Calculated properties

Formula, Symmetry, Functional, Result
ZnS, P63/mmc, r2SCAN, unit cell volume 65.53 Å³; number of formula units Z 2; volume per atom 16.38 Å³
CsRbO₂, C222₁, MACE-MPA-0 (machine-learned potential), unit cell volume 420.6 Å³; number of formula units Z 4
TaNi₅, F4̄3m, r²SCAN+rVV10, unit cell volume (24 atoms) 274.2 Å³
Sc3Zr2, C2/m, r2SCAN, unit cell volume (20 atoms) 484.0 Å³; volume per atom 24.20 Å³